{"formula": "rhombohedral Gd2Fe17", "sg": "R-3m, no. 166", "xc": "r2SCAN meta-GGA", "volume of the conventional unit cell (hexagonal axes) [Å³]": 788.9, "number of atoms in the cell": 57, "volume per atom [Å³]": 13.84}
{"formula": "monoclinic La6CN2F3", "sg": "C2/m, no. 12", "xc": "r2SCAN meta-GGA", "unit-cell volume [Å³]": 449.8, "number of formula units Z": 2, "volume per atom [Å³]": 18.74}
{"formula": "rhombohedral Rb2LiWBr6", "sg": "R3m, no. 160", "xc": "r2SCAN meta-GGA", "cell volume V (hexagonal axes, Z = 6) [Å³]": 1870}
{"formula": "GaN", "sg": "P42/mnm", "xc": "GFN1-xTB (tight binding)", "unit cell volume [Å³]": 108.9, "number of formula units Z": 4}
{"formula": "monoclinic Cu3In2AlO6", "sg": "C2/m, no. 12", "xc": "GGA-PBEsol", "conventional cell volume [Å³]": 295.0, "number of atoms in the cell": 24, "volume per atom [Å³]": 12.29}
{"formula": "rhombohedral Sc6Zn7", "sg": "R-3m, no. 166", "xc": "MACE-MPA-0 (machine-learned potential)", "cell volume V (hexagonal axes) [Å³]": 712.4, "number of atoms in the cell": 39, "volume per atom [Å³]": 18.27}
{"formula": "tetragonal In2AlSb3", "sg": "I-4m2, no. 119", "xc": "GGA-PBEsol", "unit cell volume (12 atoms) [Å³]": 393.0}
{"formula": "GdAgIn", "sg": "P-62m", "xc": "PET-OMat-S (machine-learned potential)", "conventional cell volume (Z = 3) [Å³]": 219.2, "volume per atom [Å³]": 24.36}
{"formula": "tetragonal MnAu4", "sg": "I4/m, no. 87", "xc": "HISS", "unit cell volume (10 atoms) [Å³]": 173.0}
{"formula": "Ba6NiAg", "sg": "P-31c", "xc": "r2SCAN meta-GGA", "volume of the conventional unit cell [Å³]": 835.4, "number of atoms in the cell": 16}
{"formula": "Ca2AgSi3", "sg": "Fmmm", "xc": "r2SCAN meta-GGA", "volume of the unit cell [Å³]": 1031, "number of formula units Z": 8, "volume per atom [Å³]": 21.47}
{"formula": "tetragonal Ba2InSbO6", "sg": "P4/mmm, no. 123", "xc": "r2SCAN+rVV10", "cell volume [Å³]": 143.0, "number of atoms in the cell": 10}
{"formula": "GaSbO4", "sg": "P21212", "xc": "r2SCAN meta-GGA", "unit cell volume (Z = 2) [Å³]": 127.1, "volume per atom [Å³]": 10.59}
{"formula": "orthorhombic Ho2Ni2Al", "sg": "Immm, no. 71", "xc": "r2SCAN meta-GGA", "cell volume V [Å³]": 181.6, "number of atoms in the cell": 10}
{"formula": "half-Heusler TiIrAs", "xc": "GGA-PBEsol", "unit cell volume [Å³]": 202.6, "number of formula units Z": 4}
{"formula": "tetragonal Sb3O4Br", "sg": "P4/mmm, no. 123", "xc": "GGA-PBEsol", "volume of the conventional unit cell [Å³]": 129.6, "number of formula units Z": 1, "volume per atom [Å³]": 16.20}